Simulation summary

crystal  symmetry  functional  remark  result
In2SiBi2  C2/m  DFT (PBEsol)  -  cell volume V (20 atoms) 548.8 Å³
B1 potassium fluoride  -  DFT (PBEsol)  -  unit-cell volume 149.7 Å³; number of formula units Z 4; volume per atom 18.71 Å³
Tl3BiNp2O9  P-3m1  r²SCAN+U  -  unit cell volume 244.5 Å³; number of atoms in the cell 15
MgHgS2  Cm, No. 8  mBEEF  -  unit cell volume 388.2 Å³; number of formula units Z 4; volume per atom 24.26 Å³
ScIn2  I41/amd, No. 141  r2SCAN meta-GGA  -  cell volume 542.9 Å³; number of formula units Z 8
HfZr3Fe6Al2  R3m  r2SCAN meta-GGA  -  conventional cell volume (hexagonal axes) 547.2 Å³; number of formula units Z 3
NaTlRuF6  F-43m, No. 216  SevenNet-l3i5 (machine-learned potential)  -  unit-cell volume (36 atoms) 593.6 Å³; volume per atom 16.49 Å³
MnNi6GeTe  Amm2, No. 38  r²SCAN+rVV10  -  volume of the unit cell 480.2 Å³; number of formula units Z 4
Cs3FeI3Br2F  P1, No. 1  r²SCAN+U  -  volume of the unit cell (20 atoms) 921.0 Å³
Li2(HF2)F  R-3m  DFT (PBE)  -  unit cell volume (hexagonal axes) 154.8 Å³; number of formula units Z 3
hcp technetium  -  DFT (PBEsol)  -  unit cell volume (2 atoms) 27.95 Å³
Ag2AsS3  Imm2, No. 44  r2SCAN meta-GGA  -  unit cell volume 271.0 Å³; number of atoms in the cell 12
Tl6SnI10  P-31c, No. 163  r²SCAN+rVV10  -  unit cell volume (Z = 2) 1273 Å³; volume per atom 37.45 Å³
Pd2Ni7Sn3  P3m1  PET-OMat-S (machine-learned potential)  -  conventional cell volume (12 atoms) 166.3 Å³
CaNi2Ge2  I4/mmm, No. 139  DFT (PBEsol)  -  unit cell volume (10 atoms) 160.8 Å³
Au2Al  Cmc21, No. 36  DFT (PBEsol)  -  volume of the conventional unit cell 202.7 Å³; number of atoms in the cell 12; volume per atom 16.89 Å³
RbLiGe2S5  P2221, No. 17  r²SCAN+rVV10  -  conventional cell volume 416.2 Å³; number of formula units Z 2; volume per atom 23.12 Å³
L12 PdCu3  Pm-3m, No. 221  HSEsol  -  unit cell volume (Z = 1) 49.21 Å³
platinum digermanide  Pnnm, No. 58  DFT (PBE)  -  volume of the unit cell (6 atoms) 111.0 Å³
ScAlN2  P3m1  DFT (PBE)  -  cell volume V (12 atoms) 150.4 Å³; volume per atom 12.54 Å³
Zr3Se2S  R32, No. 155  GFN1-xTB (tight binding)  -  volume of the conventional unit cell (hexagonal axes) 384.1 Å³; number of formula units Z 3; volume per atom 21.34 Å³
Zr3In2Si  P4/mmm, No. 123  DFT (PBEsol)  -  volume of the conventional unit cell 119.4 Å³; number of formula units Z 1
HfNiSi  F-43m, No. 216  PET-OMAD-S (machine-learned potential)  -  conventional cell volume 188.1 Å³; number of atoms in the cell 12
LuSi2NbO8  I-4, No. 82  r2SCAN meta-GGA  -  unit cell volume 234.9 Å³; number of formula units Z 2; volume per atom 9.788 Å³
La2Rh3Ni2C4  Fmmm  DFT (PBE)  -  volume of the conventional unit cell 582.1 Å³; number of atoms in the cell 44
boron antimonide  P42/mnm, No. 136  DFT (PBEsol)  -  unit cell volume 151.3 Å³; number of formula units Z 4; volume per atom 18.91 Å³
Sc3CrN4  P2/c, No. 13  DFT (PBEsol)  not the ground state  volume of the conventional unit cell 166.6 Å³; number of formula units Z 2
TiZrPtS6  P3m1, No. 156  r²SCAN+D3(BJ)  -  volume of the unit cell (Z = 1) 181.9 Å³
MoPb2  P6422  DFT (PBEsol)  -  cell volume V 193.8 Å³; number of formula units Z 3
MgYAgAu  I4/mmm, No. 139  DFT-LDA  -  unit cell volume 309.1 Å³; number of atoms in the cell 16
lithium hydroxide  P4/nmm, No. 129  revPBE+D3  -  unit cell volume 48.42 Å³; number of formula units Z 2; volume per atom 8.070 Å³
InGaS2  P21/m, No. 11  DFT (PBEsol)  -  unit cell volume 213.7 Å³; number of atoms in the cell 8